Within r²SCAN+D4 with the RPA's correction, a neutral Hg vacancy in HgP2 in P-3m1 is found to have a RPA-corrected vacancy formation energy of the least electronegative element of 0.45 eV.